First-principles data

Mg3Co2O7 (Cmc21) by r2SCAN+U -> net magnetization 0.17 μ_B/atom
Sr4FeO6 (#167) by r²SCAN -> enthalpy of formation -2.62 eV atom⁻¹
Sr2As2O2Se3 (#12) by GGA-PBEsol -> volume 21.5 Å³ per atom
CrMoNi8 (#83) by TM -> N(E) within ~0.4 eV of EF 1.229 states/eV per atom, mixing energy relative to MoNi4 and CrNi4 in the I4/m structure 5.672 meV atom⁻¹
Ra2GdUO6 (#225) by HSE06 -> computed bandgap energy 4.07 eV
K2U2MoO10 (#14) by r²SCAN -> effective electron mass in the c direction 14 m0, electron effective mass me* along the b direction 26 m0
AgCuCdSiTe4 (I-4) by r²SCAN -> lowest optical-branch frequency at the BZ center (negative for an imaginary mode) 34.84 cm^-1
Ra3SrSn2O6 (#164) by r²SCAN -> ΔE(VB1–VB2) 0.73 eV
Bi6ZrO12 (#148), (01-12) facet, Bi-terminated, with 2 O beneath by r²SCAN -> WF 5.34 eV
CaFeO3 (P-1) by r2SCAN+U -> separation of the two highest valence bands in the VBM spin channel 0.27 eV
PdSeO3, neutral palladium vacancy in a sheet, supercell of 40 atoms by HSE06 -> electron affinity (EA) 6.20 eV
Cs2LiIrF6 (Fm-3m) by r²SCAN -> hull distance 56 meV atom⁻¹, atomisation energy per atom 4.05 eV atom⁻¹, density 6.11 g/cm3, formation energy per atom including spin-orbit coupling -2.528 eV atom⁻¹